Calculated properties

- Rb2SCl6 in Fm-3m, on the lattice of Rb2SeCl6: r²SCAN lowest optical phonon frequency at Γ (imaginary shown as negative) 47.25 cm-1, average ε<sub>∞</sub> 3.314, mean long-wavelength refractive index 1.821, Δn (n<sub>e</sub> − n<sub>o</sub>) 0.000
- hexagonal NbB<sub>2</sub>, ε<sub>biax</sub> = -1.6% in the (10-10) plane: GGA-PBEsol lowest optical phonon frequency at Γ (imaginary shown as negative) 440.5 cm-1
- CsRbSr<sub>2</sub>Bi<sub>2</sub> in P4mm: r²SCAN lowest optical phonon frequency at Γ (imaginary shown as negative) 29.61 cm-1, average lattice thermal conductivity at 300 K 0.582 W/(m K), phonon thermal conductivity κ<sub>ph</sub> in the plane normal to c at 300 K 0.689 W/(m K), c-axis κ<sub>lat</sub> at 300 K 0.368 W/(m K), direction-averaged lattice contribution to the thermal conductivity at 300 K with every element isotopically pure 0.583 W/(m K)
- Sc3GaO in Pm-3m, on the lattice of Sc3FeO: r²SCAN lowest optical phonon frequency at Γ (imaginary shown as negative) 143.2 cm-1
- Sc<sub>2</sub>ZrN<sub>3</sub> in I4/mmm: GGA-PBEsol lowest optical phonon frequency at Γ (imaginary shown as negative) 206.2 cm-1
- PbSiC in Imm2: r²SCAN lowest optical phonon frequency at Γ (imaginary shown as negative) 54.09 cm-1
- Mg<sub>6</sub>In<sub>2</sub>N in Fm-3m: DFT-LDA lowest optical phonon frequency at Γ (imaginary shown as negative) 88.86 cm-1
- rock-salt SrO in Fm-3m, -1.2% biaxial strain in the (110) plane: r²SCAN lowest optical phonon frequency at Γ (imaginary shown as negative) 217.0 cm-1